DFT (r2SCAN) gives the neodymium ruthenium boride NdRu4B4 [I41/acd] an absorption of a small sphere in water (400 to 700 nm) of 12 μm²/μm³ and an absorption of a small sphere in water (700 to 1350 nm) of 3.4 μm²/μm³.

DFT (r2SCAN) predicts that Y2IrAl intermetallic [P21/m] has an absorption of a small sphere in water (400 to 700 nm) of 22 μm²/μm³ and an absorption of a small sphere in water (700 to 1350 nm) of 5.3 μm²/μm³.

DFT (r2SCAN) predicts that the rubidium actinium tantalum oxide Rb2AcTa2O7 [I4/mmm] has an absorption of a small sphere in water (400 to 700 nm) of 2.3 μm²/μm³ and an absorption of a small sphere in water (700 to 1350 nm) of 21 μm²/μm³.

DFT (r2SCAN) predicts that Fe2MnAl intermetallic [P4/mmm] has an absorption of a small sphere in water (400 to 700 nm) of 16 μm²/μm³ and an absorption of a small sphere in water (700 to 1350 nm) of 4.0 μm²/μm³.

DFT (r2SCAN) predicts that the magnesium copper silicide Mg6CuSi [Amm2] has an absorption of a small sphere in water (400 to 700 nm) of 10 μm²/μm³ and an absorption of a small sphere in water (700 to 1350 nm) of 2.5 μm²/μm³.

DFT (r2SCAN) predicts that Sc2ZrPdCu2Al3 [Amm2] has an absorption of a small sphere in water (400 to 700 nm) of 17 μm²/μm³ and an absorption of a small sphere in water (700 to 1350 nm) of 7.1 μm²/μm³.

DFT (r2SCAN) predicts that Ag3Ga3Sn intermetallic [P63/mmc] has an absorption of a small sphere in water (400 to 700 nm) of 9.0 μm²/μm³ and an absorption of a small sphere in water (700 to 1350 nm) of 2.1 μm²/μm³.

r2SCAN+rVV10 predicts that Y6BiSb2Te3 [C2/m] has an absorption of a small sphere in water (400 to 700 nm) of 11 μm²/μm³ and an absorption of a small sphere in water (700 to 1350 nm) of 17 μm²/μm³.

DFT (r2SCAN) predicts that Pd3Au8 intermetallic [C2/m] has an absorption of a small sphere in water (400 to 700 nm) of 21 μm²/μm³ and an absorption of a small sphere in water (700 to 1350 nm) of 5.4 μm²/μm³.

DFT (r2SCAN) gives the titanium palladium germanide Ti2Pd8Ge [Immm] an absorption of a small sphere in water (400 to 700 nm) of 9.5 μm²/μm³ and an absorption of a small sphere in water (700 to 1350 nm) of 3.3 μm²/μm³.

DFT (r2SCAN) gives FeIrCuGa intermetallic [F-43m] an absorption of a small sphere in water (400 to 700 nm) of 14 μm²/μm³ and an absorption of a small sphere in water (700 to 1350 nm) of 6.3 μm²/μm³.

DFT (r2SCAN) predicts that CaMg3 intermetallic [Cmcm] has an absorption of a small sphere in water (400 to 700 nm) of 23 μm²/μm³ and an absorption of a small sphere in water (700 to 1350 nm) of 2.3 μm²/μm³.

DFT (r2SCAN) predicts that Y2Rh2Ga intermetallic [C2/c] has an absorption of a small sphere in water (400 to 700 nm) of 16 μm²/μm³ and an absorption of a small sphere in water (700 to 1350 nm) of 5.1 μm²/μm³.

DFT (r2SCAN) predicts that Ba4Pd2Au intermetallic [I-42d] has an absorption of a small sphere in water (400 to 700 nm) of 25 μm²/μm³ and an absorption of a small sphere in water (700 to 1350 nm) of 8.3 μm²/μm³.

DFT (r2SCAN) gives LaRuRhGa2 intermetallic [I-4m2] an absorption of a small sphere in water (400 to 700 nm) of 18 μm²/μm³ and an absorption of a small sphere in water (700 to 1350 nm) of 4.6 μm²/μm³.

DFT (r2SCAN) gives the silver selenide AgSe2 [Pnnm] an absorption of a small sphere in water (400 to 700 nm) of 16 μm²/μm³ and an absorption of a small sphere in water (700 to 1350 nm) of 25 μm²/μm³.